Calculated properties

## trigonal yttrium aluminum iridium oxide YAlIrO<sub>6</sub> (P-31c, #163)
r2SCAN results
C<sub>V</sub> at 50 K: 20.7 J/(mol K)
C<sub>V</sub> at 100 K: 57.6 J/(mol K)
C<sub>V</sub> at 200 K: 122.4 J/(mol K)
C<sub>V</sub> at 298 K: 162.9 J/(mol K)
C<sub>V</sub> at 600 K: 205.2 J/(mol K)
C<sub>V</sub> at 1000 K: 216.9 J/(mol K)

## Rb2PbCl6 (Fm-3m)
r²SCAN+rVV10 results
C<sub>V</sub> at 50 K: 112.5 J/(mol K)
C<sub>V</sub> at 100 K: 169.2 J/(mol K)
C<sub>V</sub> at 200 K: 205.2 J/(mol K)
C<sub>V</sub> at 298 K: 215.1 J/(mol K)
C<sub>V</sub> at 600 K: 222.3 J/(mol K)
C<sub>V</sub> at 1000 K: 223.2 J/(mol K)

## triclinic Fe(C<sub>4</sub>H<sub>4</sub>N<sub>8</sub>)(SCN)<sub>2</sub>·2H<sub>2</sub>O (P-1, #2)
r²SCAN+rVV10 results
C<sub>V</sub> at 50 K: 61 J/(mol K)
C<sub>V</sub> at 100 K: 136 J/(mol K)
C<sub>V</sub> at 200 K: 249 J/(mol K)
C<sub>V</sub> at 298 K: 336 J/(mol K)
C<sub>V</sub> at 600 K: 502 J/(mol K)
C<sub>V</sub> at 1000 K: 597 J/(mol K)

## luzonite-type In<sub>0.75</sub>Ga<sub>0.25</sub>As (P-43m, #215)
r²SCAN+rVV10 results
C<sub>V</sub> at 50 K: 17.2 J/(mol K)
C<sub>V</sub> at 100 K: 33.0 J/(mol K)
C<sub>V</sub> at 200 K: 44.2 J/(mol K)
C<sub>V</sub> at 298 K: 47.2 J/(mol K)
C<sub>V</sub> at 600 K: 49.2 J/(mol K)
C<sub>V</sub> at 1000 K: 49.6 J/(mol K)

## rhombohedral Sb<sub>4</sub>Te<sub>3</sub> (R-3m, #166)
r²SCAN+rVV10 results
C<sub>V</sub> at 50 K: 102.2 J/(mol K)
C<sub>V</sub> at 100 K: 149.1 J/(mol K)
C<sub>V</sub> at 200 K: 167.3 J/(mol K)
C<sub>V</sub> at 298 K: 171.5 J/(mol K)
C<sub>V</sub> at 600 K: 173.6 J/(mol K)
C<sub>V</sub> at 1000 K: 174.3 J/(mol K)

## tetragonal calcium platinum arsenide CaPtAs (I4<sub>1</sub>md, #109)
r2SCAN results
C<sub>V</sub> at 50 K: 30.0 J/(mol K)
C<sub>V</sub> at 100 K: 54.0 J/(mol K)
C<sub>V</sub> at 200 K: 68.1 J/(mol K)
C<sub>V</sub> at 298 K: 71.7 J/(mol K)
C<sub>V</sub> at 600 K: 74.1 J/(mol K)
C<sub>V</sub> at 1000 K: 74.4 J/(mol K)

## triclinic calcium silver copper fluoride Ca<sub>2</sub>AgCuF<sub>8</sub> (P-1, #2)
r2SCAN results
C<sub>V</sub> at 50 K: 49 J/(mol K)
C<sub>V</sub> at 100 K: 131 J/(mol K)
C<sub>V</sub> at 200 K: 224 J/(mol K)
C<sub>V</sub> at 298 K: 260 J/(mol K)
C<sub>V</sub> at 600 K: 288 J/(mol K)
C<sub>V</sub> at 1000 K: 295 J/(mol K)

## RbLiTeO3·2H2O (P1)
r2SCAN results
C<sub>V</sub> at 50 K: 55 J/(mol K)
C<sub>V</sub> at 100 K: 97 J/(mol K)
C<sub>V</sub> at 200 K: 148 J/(mol K)
C<sub>V</sub> at 298 K: 181 J/(mol K)
C<sub>V</sub> at 600 K: 230 J/(mol K)
C<sub>V</sub> at 1000 K: 257 J/(mol K)